crystal; space group; functional; highest zone-centre line's slope with pressure [cm⁻¹ per GPa]; highest zone-centre line's Grüneisen parameter; highest Raman-active line's slope with pressure [cm⁻¹ per GPa]; least Grüneisen parameter of a zone-centre line above 50 cm⁻¹; bulk modulus under hydrostatic pressure [GPa]; highest vibration at Γ, without the longitudinal shift [cm⁻¹]
Cu2BeSiSe4; Pmn21; r2SCAN; 9.33; 1.35; 9.33; -1.07; 75; 514